1. YMoF6 [R-3]: r2SCAN+U E_above_hull 53 meV per atom, ρ_calc 3.47 g/cm³
2. C12H8Br2HgN4 [P-1]: r2SCAN+rVV10 E_above_hull 311 meV per atom, cohesive energy of the solid 4.92 eV/atom, ρ_calc 2.67 g/cm³, SOC-corrected formation energy 0.042 eV/atom
3. LiEu2(CN2)I3 [Fd-3m]: r2SCAN meta-GGA E_above_hull 0.0 meV per atom, cohesive energy of the solid 4.37 eV/atom, ρ_calc 5.54 g/cm³, SOC-corrected formation energy -1.370 eV/atom
4. PS2SeZn [C2/m]: r2SCAN+rVV10 E_above_hull 5 meV per atom, cohesive energy of the solid 3.29 eV/atom, ρ_calc 3.78 g/cm³
5. K2MnCl4 [P21/c]: r2SCAN+U+rVV10 E_above_hull 35 meV per atom, ρ_calc 2.30 g/cm³
6. Cu2O3 [Fdd2]: r2SCAN meta-GGA E_above_hull 73 meV per atom, cohesive energy of the solid 3.81 eV/atom, ρ_calc 5.93 g/cm³
7. CsS7ScV2 [C2]: r2SCAN+rVV10 E_above_hull 67 meV per atom, cohesive energy of the solid 4.59 eV/atom, ρ_calc 2.93 g/cm³
8. Cs2MnO12W3 [R-3m]: r2SCAN+U E_above_hull 3 meV per atom, ρ_calc 6.72 g/cm³